RuCoPdSi₆ (P3m1)
functional: PET-OMat-S (machine-learned potential)
cell volume V (9 atoms): 132.4 Å³

Rb₂KPdCl₄F₂ (C2/m)
functional: DFT-HSE06
cell volume V (Z = 2): 524.3 Å³

SrPtI6 (R-3m)
functional: rVV10
cell volume V (hexagonal axes): 1034 Å³
number of atoms in the cell: 24

YbMg2B6 (P6/mmm)
functional: DFT-r2SCAN
cell volume V (Z = 1): 91.71 Å³
volume per atom: 10.19 Å³